First-principles data

crystal  symmetry  functional  remark  electronic part of the linear electro-optic coefficient r51 [pm/V]  electronic part of the linear electro-optic coefficient r13 [pm/V]  electronic part of the linear electro-optic coefficient r23 [pm/V]  electronic part of the linear electro-optic coefficient r42 [pm/V]  electronic part of the linear electro-optic coefficient r33 [pm/V]
Ga3Al2P3S3  Pmm2  DFT (r2SCAN)  signs depend on the cell's orientation  1.79  1.74  -1.86  -1.74  0.49